Computed values

r2SCAN meta-GGA predicts that Sc5IrCu4 [P4/mmm, no. 123] (remark: metallic, and in good metals electrons carry most of the heat) has a bulk over shear modulus of 2.21, a longitudinal sound speed of 5.12 km/s, a transverse sound speed of 2.72 km/s, a mean sound speed of 3.04 km/s, a Debye temperature of 353 K and a minimum lattice thermal conductivity of 0.89 W/(m K). HSE06 hybrid DFT predicts that a complex of a Ge substitutional on Si and a Si vacancy in 4H-carborundum [P6_3mc, no. 186] (remark: Ge_Si–v_Si(0) can rearrange into a lower defect; Ge_Si–v_Si can rearrange into a lower defect; another spin is within 0.1 eV) has a net spin moment (charge 0) of 0 μB. r2SCAN meta-GGA predicts that Ca2Zn2As3 [C2/m, no. 12] has a mean phonon frequency (Ca) of 166 cm-1, a mean phonon frequency (Zn) of 133 cm-1 and a mean phonon frequency (As) of 151 cm-1. HSE06 hybrid DFT gives a LaPdIn(10-10) slab [P-62m, no. 189] (19.7 Å thick film) (remark: doubtful: it includes the strain energy of another functional's geometry) a surface energy of 1.1 J/m². r2SCAN+rVV10 gives LiAg7Hg3Sn4TcTe8Se8 [P1, no. 1] a bulk modulus of 35 GPa. r2SCAN meta-GGA gives Pd2InGe [P2_1/m, no. 11] an elastic constant (C46) of -6.2 GPa. HSE06 hybrid DFT predicts that CaYCuAg [F-43m, no. 216] (constrained to the CaYAuAg lattice) has a calculated band gap of 0.0 eV. r2SCAN meta-GGA gives an α-PdSn2(001) slab (half a layer of Pd termination above 2 Sn) a work function of 4.2 eV. r2SCAN+rVV10 predicts that NaYPaS4 [Imma, no. 74] has a hole mass (along b) of 7.3 m_e. r2SCAN+rVV10 shifted to the HSE06 gap gives TmHBrCl [P6_3mc, no. 186] (remark: 4f levels left out) an onset of direct absorption at 1 per μm of 5.21 eV, a calculated onset above band gap of 0.14 eV, an onset of direct absorption at 10 per μm of 5.31 eV, a direct absorption at 589 nm of 0.00 per μm and an efficiency of an ideal solar cell 0.5 μm thick by direct absorption of 0.0 %. r2SCAN with HSE06 band edges predicts that interstitial Zr in ZrF4 [P21/c] (remark: further charges may be stable) has a transition level above valence band (+4/+2) of 5.68 eV and a transition level below conduction band (+4/+2) of 2.16 eV. r2SCAN+rVV10 and HSE06 gives Mg3MnSe4 [Pmn2_1, no. 31] an elastic constant (C11) of 74.8 GPa, an elastic constant (C12) of 44.1 GPa, an elastic constant (C13) of 38.3 GPa, an elastic constant (C22) of 74.7 GPa, an elastic constant (C23) of 38.4 GPa and an elastic constant (C33) of 77.6 GPa.